PET-MAD-S 1.6+D3(BJ) (machine-learned potential) predicts that SnGeTe4 (I-4) has an energy of formation of -0.09 eV/atom.
DFT (r2SCAN) gives Co5Ir2 (C2/m) a site moments (Ir) of 0.85 μB.
PET-MAD-S 1.6 (machine-learned potential) predicts that Sn3Ge (P-4m2) has a volume of 32.3 Å³/atom.
DFT (r2SCAN) gives ScNi4Bi (F-43m) a unscreened plasma energy of free electrons of 2.30 eV, a lowest plasmon of 14.31 eV, a plasmonic quality −ε1/ε2 at 633 nm of 0.11, a sunlight absorbed by an opaque piece of 37 %, a daylight through a 10 nm film of 14 % and a mean interband ε2 from 800 to 2500 nm of 47.
DFT (r2SCAN) predicts that Zr2Ag2In (Cmmm) has a volume of 20.0 Å³/atom.
DFT (r2SCAN) predicts that glassy Ni0.61Si0.33Ta0.06 (remark: a learned potential made the glass; some cells are partly ordered; this method failed its lab check) has a total thermal conductivity (100 K) of 1.82 W/(m K), a total thermal conductivity (150 K) of 2.60 W/(m K), a total thermal conductivity (200 K) of 3.31 W/(m K), a total thermal conductivity (250 K) of 4.00 W/(m K), a total thermal conductivity (400 K) of 6.00 W/(m K) and a total thermal conductivity (500 K) of 7.33 W/(m K).
CAM-B3LYP+SOC predicts that Sb2O5 (Fdd2) has a theoretical band gap of 5.68 eV. Measurements on Sb2O5 (phase not stated) find a band gap of 3.0 eV (anodic passive film on the metal).
vdW-DF gives VMo4 (R-3m) a theoretical band gap of 0.00 eV.
DFT-PBEsol gives a neutral He interstitial in TiNi7 (P-6m2) (24-atom cell, Ni-rich) a defect formation energy of 4.37 eV.
r2SCAN+rVV10 gives ZrP2S7 (Fddd) (at 600 K) a frequency below which heat is carried (50%) of 34 cm-1 and a frequency below which heat is carried (90%) of 100 cm-1.
hybrid DFT (HSE06) predicts that SmEuCuS3 (Pnma) (remark: 4f levels left out) has a theoretical band gap of 1.38 eV.
DFT (r2SCAN) gives G-type La2Si2O7 (at 300 K) a lattice thermal conductivity (a) of 1.3 W/(m K), a lattice thermal conductivity (b) of 1.4 W/(m K) and a lattice thermal conductivity (c) of 1.6 W/(m K).
DFT (r2SCAN) gives Nb2CrFe (Fm-3m) a largest spin moment within a sphere of 1.37 μB.
r2SCAN+rVV10 gives BaPb2(CO3)2F2 (R-3m) a field gradient Vzz (C) of 3.06 ×10²¹ V/m², a field gradient's asymmetry (C) of 0.00, a field gradient Vzz (O) of 10.8 ×10²¹ V/m², a field gradient's asymmetry (O) of 0.71, a quadrupole coupling size (O) of 6.69 MHz and a highest NQR line (O) of 1.86 MHz.
DFT (r2SCAN) predicts that Ag5Al2F12 (C2/m) has an electrons per atom (filled shells, Ag 4d) of 9.8, a band centre from the valence band top (filled shells, Ag 4d) of -1.29 eV, an electrons per atom (filled shells, Al 3p) of 0.5, a band centre from the valence band top (filled shells, Al 3p) of -6.39 eV, an electrons per atom (filled shells, F 2p) of 5.7 and a band centre from the valence band top (filled shells, F 2p) of -4.69 eV.
optB88-vdW predicts that MgTaIrZn (F-43m) has a lowest optical phonon at the zone centre (negative if imaginary) of 107.6 cm⁻¹.
r2SCAN+U gives NiTeO4 (P2_1/c) a rms displacement at 298 K (O, a) of 0.074 Å, a rms displacement at 298 K (O, b) of 0.080 Å and a rms displacement at 298 K (O, c) of 0.074 Å.
r2SCAN+rVV10 shifted to the HSE06 gap predicts that SrAl2SiS6 (C2/c) has a refractive index at long wavelengths of 2.08, an electronic permittivity of 4.35, a refractive index at 589 nm of 2.15, a birefringence at long wavelengths of 0.061, a birefringence at 589 nm of 0.068 and a Abbe number of 24.
r2SCAN with HSE06 band edges gives S on In's site in In2GeS4 (Pnma) (site 4c at 0.07 0.25 0.1, in the growth that favours it most) (remark: further charges may be stable) a formation energy with Fermi level in mid gap of 2.86 eV.
r2SCAN with HSE06 band edges predicts that interstitial O in M'-YTaO4 (P2/c) (in the growth that favours it most) has a formation energy with Fermi level in mid gap of 2.18 eV.
hybrid DFT (HSE06) gives a F-for-O substitution (FO) in C12H6Li2O4 (P2_1/c) (site 4e at 0.1 0.67 0.57) (remark: further charges may be stable) a transition level above valence band (+1/0) of 1.99 eV and a transition level below conduction band (+1/0) of 1.27 eV.
DFT (r2SCAN) gives Mn2TiTe4 (C2/m) an elastic constant (C11) of 83.0 GPa, an elastic constant (C12) of 37.7 GPa, an elastic constant (C13) of 29.1 GPa, an elastic constant (C22) of 80.0 GPa, an elastic constant (C23) of 32.4 GPa and an elastic constant (C33) of 90.0 GPa.
r2SCAN+rVV10 predicts that Ga2AlTe3 (C2/m) has a shear modulus of 14.5 GPa, a Young's modulus of 35.9 GPa, a Poisson ratio of 0.24, a density of 4.94 g/cm³, a hydrostatic bulk modulus of 19.1 GPa and a universal anisotropy index of 2.6.
DFT (r2SCAN) gives Sr3Au2Ge2 (C2/m) an interband ε2 (0.5 eV) of 21, an interband ε2 (0.75 eV) of 22, an interband ε2 (1 eV) of 19, an interband ε2 (1.25 eV) of 14, an interband ε2 (1.5 eV) of 9.9 and an interband ε2 (2 eV) of 12.